C20H16Br2 (P-1), at 3 GPa | LDA (remark: doubtful) | direction-averaged hole mass mh (harmonic mean): 2.453 m_e
Al1 Cd1 N1 O1 (Pmc21), in the unit cell of ZnAlNO | LDA (remark: doubtful) | direction-averaged hole mass mh (harmonic mean): 0.926 m_e